Computed values

Sn4 Sr3 (space group Cmcm) was studied in DFT (r2SCAN), where its bare plasma frequency ω_pl equals 2.24 eV, its root-mean-square Fermi velocity equals 3.86 ×10⁵ m/s, its product of resistivity and mean free path equals 44.1 ×10⁻¹⁶ Ω m², its lowest free-carrier plasma energy equals 1.56 eV, its largest principal plasma frequency equals 2.79 eV and its ρλ product along the best axis equals 31.9 ×10⁻¹⁶ Ω m². Within r²SCAN+rVV10, amorphous Si89Ca11 oxynitride with 27% N (remark: a learned potential made the glass) is found to have a density (d) of 2.574 g/cm3, an E of 103.446 GPa, an average number of nearest neighbors per cation of 4.185, an average nearest-neighbor bond length of 1.785 Å and a formation energy per atom (E_form) of -2.432 eV/atom. Ag4 Ca1 Sb2 (space group R-3m) was studied in DFT-PBEsol, where its lowest q = 0 optical phonon frequency ν_opt (minus sign if imaginary) equals 49.40 cm⁻¹. The Zn vacancy complexed with Zn-site Sn in O1 Zn1 was studied in hybrid DFT (HSE06) (remark: shallow levels aren't counted), where its highest thermodynamically stable charge state equals 2 e and its lowest stable q equals 0 e. Within r²SCAN+U, Bi3 Mn1 O7 (space group Pm) is found to have an elastic constant C44 of 54.3 GPa, an elastic constant C55 of 42.9 GPa, an elastic constant C66 of 56.7 GPa, an elastic constant C15 of -2.6 GPa, an elastic constant C25 of -16.2 GPa and an elastic constant C35 of -9.9 GPa. R-3m Bi(01-12) on Cmce P(010) was studied in r²SCAN+rVV10, where its shortest distance across the interface equals 3.45 Å and its interface dipole barrier equals -0.404 eV. Ca2 O4 V1 (space group Pbam) was studied in r²SCAN+U, where its bulk modulus B_0 equals 144 GPa. Within PBEsol+DMFT at 600 K with a fixed double counting, paramagnetic, CaCoSi2 (space group Cmcm) (double counting: fixed, bands: pbesol, kelvin: 600) is found to have a charge gap of the paramagnetic DMFT solution of 0.0 eV, a mass enhancement m*/m from DFT+DMFT of 1.17, a γ per formula unit (DMFT) of 6.2 mJ/(mol K²), a DMFT long-time local moment along one axis in the paramagnetic state, maximum over sites of 0.12 Bohr magnetons and a largest DMFT instantaneous on-site magnetic moment (z component) of 1.32 Bohr magnetons. Pt1 Sc6 Sn2 (space group P-62m) was studied in DFT (r2SCAN), where its number of electrons in occupied 5p states per Sn atom equals 3.4 and its mean energy of the filled tin 5p states measured from the Fermi level equals -2.39 eV. Within r²SCAN+rVV10, a bilayer with GeBi2Te4 on top of GaS is found to have an interlayer binding energy per unit area of 13.33 meV/Å^2 and a vdW gap width of 3.578 Å. Ga-site Ho in ordered Ga0.25Al0.75N (space group Cm) was studied in r²SCAN with HSE06 band edges, where its FWHM at room temperature of the luminescence from electron capture by a centre of charge +1 equals 0.49 eV. N-site F complexed with N-site C in Ga1 N1 was studied in hybrid DFT (HSE06), where its net spin magnetic moment m_s at defect charge +2 equals 1 Bohr magnetons, its net spin magnetic moment m_s at defect charge +1 equals 0 Bohr magnetons and its net spin magnetic moment m_s at defect charge -1 equals 0 Bohr magnetons. Within r²SCAN+rVV10, SiH3Cl (space group Cmc21) is found to have an electron effective mass of 0.73 mₑ. Within r²SCAN+rVV10, O6 Pb1 Si2 (space group P-31m) is found to have a formation energy from the elements of -2.35 eV/atom. Co1 Cu3 Ir4 Sr8 (space group R3m) was studied in DFT-PBEsol, where its V/N equals 29.9 A^3/atom. Mg1 Mn1 Pt1 Rh1 (space group F-43m) was studied in DFT (r2SCAN), where its magnitude of the Mn spin magnetic moment with spin-orbit coupling equals 3.96 Bohr magnetons, its magnitude of the Rh spin magnetic moment with spin-orbit coupling equals 0.44 Bohr magnetons, its magnitude of the Pt spin magnetic moment with spin-orbit coupling equals 0.26 Bohr magnetons and its total spin magnetization with SOC equals 4.58 μB per formula unit. Within DFT-PBEsol, ordered Ca2NCl0.5I0.5 (space group R-3m) ((11-20) biaxial strain, ε = -2.4%) is found to have a lowest q = 0 optical phonon frequency ν_opt (minus sign if imaginary) of 70.28 cm⁻¹. Within SevenNet-l3i5 (machine-learned potential), Ir1 Ti2 (space group Fd-3m) is found to have a polycrystalline longitudinal sound velocity of 4.791 km/s, a shear sound speed (polycrystalline) of 1.741 km/s and a Debye temperature Θ_D from the average sound velocity of 231.3 K. Within DFT (r2SCAN), Sc6GeC2S3 (space group C2/m) is found to have a mean atoms-in-molecules (AIM) basin volume for Sc of 10.3 Å³, a mean atoms-in-molecules (AIM) basin volume for Ge of 26.6 Å³, a mean atoms-in-molecules (AIM) basin volume for C of 19.1 Å³ and a mean atoms-in-molecules (AIM) basin volume for S of 24.7 Å³. Within DFT (r2SCAN), O6 Pd2 Sr3 (space group C2/c) is found to have an elastic constant C46 of -2.4 GPa. Ca2GeS4 (space group Pnma) was studied in r²SCAN+rVV10 and r²SCAN, where its wavenumber of the most intense infrared band equals 369 cm⁻¹, its integrated intensity of the strongest infrared absorption band equals 310 km/mol, its total integrated IR intensity equals 2499 km/mol and its max. polar LO freq. equals 439 cm⁻¹. Al1 Ir7 (space group Fm-3m) was studied in DFT (r2SCAN), where its calculated E_g equals 0.00 eV. Within r²SCAN+U, C2 Co1 Li6 O14 P2 V1 (space group Pm) is found to have an E above hull of 72 meV per atom and a theoretical density of 2.90 g/cm3. C7 Nb1 Sc12 (space group R-3) was studied in DFT (r2SCAN), where its ε_1 at 633 nm equals 2.5 and its imaginary part of the dielectric constant at a wavelength of 633 nm equals 12. Mobile holes (h⁺) in Al1 O4 V1 (space group P63mc) was studied in r²SCAN with spin–orbit coupling, where its thermopower at 900 K for a doping level of 1e+18 cm⁻³ equals 858 μV K⁻¹, its thermopower at 900 K for a doping level of 1e+19 cm⁻³ equals 660 μV K⁻¹, its thermopower at 900 K for a doping level of 1e+20 cm⁻³ equals 461 μV K⁻¹ and its thermopower at 900 K for a doping level of 1e+21 cm⁻³ equals 262 μV K⁻¹. Ir2 La1 Rh1 (space group R-3m) was studied in DFT (r2SCAN) (remark: metallic, and in good metals electrons carry most of the heat), where its bulk modulus divided by modulus of rigidity equals 3.15, its v_l equals 4.36 km/s, its transverse sound velocity equals 2.06 km/s, its average elastic wave velocity v_m equals 2.32 km/s, its θ_D equals 262 K and its minimum lattice thermal conductivity equals 0.68 W/mK. LaYSb2 (space group R-3m) was studied in r²SCAN+rVV10, where its interband ε_2 at 0.5 eV equals 0.65, its interband ε_2 at 0.75 eV equals 6.1, its interband ε_2 at 1 eV equals 12, its interband ε_2 at 1.25 eV equals 14, its interband ε_2 at 1.5 eV equals 12 and its interband ε_2 at 2 eV equals 11. Within SCAN+rVV10, Ba3 La3 Lu1 O9 (space group R3) is found to have a harmonic mean of the directional hole effective masses of 1.542 mₑ. Within r²SCAN+rVV10, C13H11NSSe (space group P-1) is found to have a bulk modulus divided by modulus of rigidity of 2.18, a v_l of 3.42 km/s, a transverse sound velocity of 1.83 km/s, an average elastic wave velocity v_m of 2.04 km/s, a θ_D of 278 K and a minimum lattice thermal conductivity of 0.82 W/mK. Within r²SCAN+rVV10, the (011) face of monoclinic K2SnCl6 (KCl-terminated, with 4 Cl beneath) is found to have a surface energy of 0.16 J/m^2. Within DFT (r2SCAN), N2 Nb1 Ti4 (space group R-3m) is found to have a V/N of 13.3 A^3/atom. Within r²SCAN+rVV10 and r²SCAN, F3 O1 V1 (space group P21/c) is found to have a main Raman peak position of 1124 cm⁻¹, an area % of the strongest Raman peak of 21, a differential Raman cross section per unit volume of the strongest line of 110 ×10⁻⁹ per cm per sr, a total Raman scattering efficiency S of 530 ×10⁻⁹ per cm per sr and an average electronic dielectric constant of 2.62.